Calculated properties

1. monoclinic C2H6Zn in P21/c: r2SCAN+D4 unit-cell volume 165.9 Å³, number of formula units Z 2